Calculated properties

1. Sr3Mg2Ag4 (C2/m): r²SCAN interband ε2 (3 eV) 2.7, interband ε2 (5 eV) 2.8
2. MgZr2Nb (C2/m): r²SCAN interband ε2 (0.5 eV) 93, interband ε2 (0.75 eV) 72, interband ε2 (1 eV) 49, interband ε2 (1.25 eV) 34, interband ε2 (1.5 eV) 29, interband ε2 (2 eV) 25
3. Pd8InP2 (C2/m): r²SCAN interband ε2 (0.5 eV) 91, interband ε2 (0.75 eV) 49, interband ε2 (1 eV) 33, interband ε2 (1.25 eV) 27, interband ε2 (1.5 eV) 22, interband ε2 (2 eV) 16
4. Ru2Si (C2/m): r²SCAN interband ε2 (0.5 eV) 72, interband ε2 (0.75 eV) 46, interband ε2 (1 eV) 41, interband ε2 (1.25 eV) 37, interband ε2 (1.5 eV) 32, interband ε2 (2 eV) 31
5. VW5Mo4 (P4/mmm): r²SCAN interband ε2 (0.5 eV) 46, interband ε2 (0.75 eV) 31, interband ε2 (1 eV) 32, interband ε2 (1.25 eV) 32, interband ε2 (1.5 eV) 31, interband ε2 (2 eV) 25
6. TiNb6Rh (Cmmm): r²SCAN interband ε2 (3 eV) 17, interband ε2 (5 eV) 14
7. ditantalum carbide (Ta2C) (Pnnm): r²SCAN interband ε2 (0.5 eV) 47, interband ε2 (0.75 eV) 39, interband ε2 (1 eV) 33, interband ε2 (1.25 eV) 27, interband ε2 (1.5 eV) 24, interband ε2 (2 eV) 19
8. LuIrGe (Pnma): r²SCAN interband ε2 (3 eV) 13, interband ε2 (5 eV) 9.3
9. Sc5ZnGa4 (P4/mmm): r²SCAN interband ε2 (3 eV) 16, interband ε2 (5 eV) 8.5
10. Ca2LaPd2 (P2_1/m): r²SCAN interband ε2 (0.5 eV) 61, interband ε2 (0.75 eV) 41, interband ε2 (1 eV) 28, interband ε2 (1.25 eV) 23, interband ε2 (1.5 eV) 19, interband ε2 (2 eV) 11
11. TiNbZnSn (Pmmm): r²SCAN interband ε2 (3 eV) 13, interband ε2 (5 eV) 14
12. Ag2GaAl3 (P63/mmc): r²SCAN interband ε2 (0.5 eV) 135, interband ε2 (0.75 eV) 108, interband ε2 (1 eV) 97, interband ε2 (1.25 eV) 64, interband ε2 (1.5 eV) 52, interband ε2 (2 eV) 29
13. Sr2PdAgN (P4/mmm): r²SCAN interband ε2 (0.5 eV) 30, interband ε2 (0.75 eV) 20, interband ε2 (1 eV) 9.4, interband ε2 (1.25 eV) 7.2, interband ε2 (1.5 eV) 6.4, interband ε2 (2 eV) 9.3
14. La2Pt4Ga3Sb (P-4m2): r²SCAN interband ε2 (3 eV) 8.2, interband ε2 (5 eV) 8.4
15. Ca2PdPt3Si4 (P-4m2): r²SCAN interband ε2 (3 eV) 6.6, interband ε2 (5 eV) 6.2
16. Y5Co2B6 (R-3m): r²SCAN interband ε2 (3 eV) 19, interband ε2 (5 eV) 5.4
17. LaNiPdSi2 (I-4m2): r²SCAN interband ε2 (3 eV) 10, interband ε2 (5 eV) 9.8
18. Pt2GeBi3 (Pm): r2SCAN+rVV10 interband ε2 (0.5 eV) 37, interband ε2 (0.75 eV) 32, interband ε2 (1 eV) 32, interband ε2 (1.25 eV) 36, interband ε2 (1.5 eV) 34, interband ε2 (2 eV) 30
19. La2NiAu2 (C2/m): r²SCAN interband ε2 (0.5 eV) 77, interband ε2 (0.75 eV) 51, interband ε2 (1 eV) 37, interband ε2 (1.25 eV) 27, interband ε2 (1.5 eV) 21, interband ε2 (2 eV) 16
20. W4Pt5Cu (P4/mmm): r²SCAN interband ε2 (0.5 eV) 87, interband ε2 (0.75 eV) 51, interband ε2 (1 eV) 46, interband ε2 (1.25 eV) 40, interband ε2 (1.5 eV) 36, interband ε2 (2 eV) 27
21. Y3RhCu2 (P4/mmm): r²SCAN interband ε2 (3 eV) 7.8, interband ε2 (5 eV) 9.6
22. MgAg6Ga2 (C2/m): r²SCAN interband ε2 (0.5 eV) 83, interband ε2 (0.75 eV) 53, interband ε2 (1 eV) 27, interband ε2 (1.25 eV) 20, interband ε2 (1.5 eV) 16, interband ε2 (2 eV) 13
23. VCoNiIr (Pmmm): r²SCAN interband ε2 (0.5 eV) 46, interband ε2 (0.75 eV) 49, interband ε2 (1 eV) 53, interband ε2 (1.25 eV) 53, interband ε2 (1.5 eV) 62, interband ε2 (2 eV) 51
24. Hf2Pd9Cu (P4/mmm): r²SCAN interband ε2 (3 eV) 17, interband ε2 (5 eV) 7.9